Simulation summary

Q: What does PBEsol give for lithium zinc phosphate (space group I-4)?
A: The cell volume is 166.0 Å³ and the number of formula units Z is 2.

Q: What does r²SCAN give for LiNiSn2 (space group Fm-3m)?
A: The volume of the unit cell (Z = 4) is 277.9 Å³.

Task: estimate the r2SCAN+rVV10 result for LiCaBi (space group P6_3mc).
Answer: unit cell volume 153.5 Å³ and number of formula units Z 2

Task: estimate the TPSS result for AlIn3Sb3N (space group R3m).
Answer: unit cell volume (hexagonal axes, Z = 3) 668.0 Å³